vanadium ditelluride (VTe₂) (space group R3m, rhombohedral), at 0.5 GPa by PBEsol+DMFT => largest paramagnetic-state d-shell local moment at long times 0.791 μ_B, largest instantaneous d-shell magnetic moment 2.018 μ_B, quasiparticle mass enhancement 1.804
CaPd₂PAs (space group I4mm, tetragonal) by PBEsol+DMFT => largest paramagnetic-state d-shell local moment at long times 0.021 μ_B, largest instantaneous d-shell magnetic moment 0.707 μ_B, quasiparticle mass enhancement 1.021